Calculations on orthorhombic FrClO4 (Pnma) with DFT (r2SCAN) yield a volume per atom of 21 Å³ per atom.

With r2SCAN+U, we obtain for monoclinic Cu2Ta4O11 (C2/c) a bulk modulus B0 of 197 GPa.

With DFT (r2SCAN), we obtain for the (221) cubic Ni3GaH surface (Pm-3m) (NSP calculation) a surface energy of 2.0 J m⁻².

Calculations on rhombohedral Mg4Pt2Cu (R-3m) with DFT (r2SCAN) yield an E_f of -0.6 eV atom⁻¹.

Calculations on tetragonal YLuTa2O8 (I-4) with DFT-PBEsol yield a volume per atom of 12 Å³ per atom.

With MS1, we obtain for a neutral scandium-on-gallium antisite (ScGa) (next to 2 Co, 7 Ga and 2 Sc) in tetragonal Sc2CoNiGa10 (P4/mmm) (28-site supercell) a density of states within about 0.4 eV of the Fermi energy of 0.352 states/eV per atom.

With r2SCAN + spin-orbit coupling, we obtain for conduction electrons in trigonal MgPdF6 (P-31c) a Seebeck coefficient at 600 K and a carrier concentration of 1e+18 cm⁻³ of -840 μV K⁻¹, a Seebeck coefficient at 600 K and a carrier concentration of 1e+19 cm⁻³ of -642 μV K⁻¹, a Seebeck coefficient at 600 K and a carrier concentration of 1e+20 cm⁻³ of -444 μV K⁻¹ and a Seebeck coefficient at 600 K and a carrier concentration of 1e+21 cm⁻³ of -247 μV K⁻¹.

Calculations on orthorhombic Ba2Mg5In5 (Pmmm) with DFT (r2SCAN) yield an E_f of -0.3 eV atom⁻¹.

With r2SCAN+rVV10 shifted to the HSE06 gap, we obtain for triclinic C5H6ClN3O2 (P-1) a long-wavelength refractive index of 1.82, an electronic part of the relative permittivity (εel) of 3.31, a n at 589 nm of 1.90, a zero-frequency electronic birefringence Δn(0) of 0.481, a birefringence Δn at 589 nm of 0.622 and a Vd of 11.

With DFT (r2SCAN), we obtain for Mg4NiGa3 (Pmm2) a DOS at the Fermi level of 0.31 per eV per atom.

Calculations on amorphous Ge9As24Sb21Se46 (at.%) with r2SCAN with HSE06's shift (remark: a learned potential made the glass; this method failed a lab check: Tauc gap, between like materials) yield a calculated band gap energy by the Tauc method of 1.093 eV.

Calculations on monoclinic Sr2CaPtO6 (P21/c) with DFT (r2SCAN) yield a magnitude of ms(Pt) with SOC of 0.50 μ_B, a magnitude of ms(O) with SOC of 0.14 μ_B and a total spin mag. moment incl. SO coupling of 1.60 μB per formula unit.